crystal & symmetry & theory & average energy of a set of vacancies [eV] \\
\hline
ScNiSi$_2$ & Cmcm, No. 63 & r²SCAN & 1.65 \\